compound & symmetry & method & result \\
\hline
AgAc$_{2}$TlS$_{4}$ & Cmcm, No. 63 & r2SCAN+rVV10 & n(Tl 6s) per atom summed over filled states 1.9; occupied Tl 6s band centre relative to the VBM -4.19 eV; n(Tl 6p) per atom summed over filled states 0.8; n(Ag 4d) per atom summed over filled states 9.8; occupied Ag 4d band centre relative to the VBM -3.48 eV; n(Ac 6d) per atom summed over filled states 1.8 \\
Au$_{3}$Pd$_{2}$Sr & P6/mmm, No. 191 & r²SCAN & n(Pd 4d) per atom summed over filled states 9.6; Pd 4d-band center vs. E$_{F}$ (occupied states) -2.15 eV; n(Au 5d) per atom summed over filled states 9.7; Au 5d-band center vs. E$_{F}$ (occupied states) -4.36 eV \\
Al$_{12}$Mg$_{16}$Sr & R3m, No. 160 & r²SCAN & n(Al 3p) per atom summed over filled states 3.0; Al 3p-band center vs. E$_{F}$ (occupied states) -3.07 eV \\
PtZnBa$_{3}$O$_{6}$ & R$\bar{3}$c, No. 167 & r²SCAN & n(O 2p) per atom summed over filled states 5.2; occupied O 2p band centre relative to the VBM -2.54 eV \\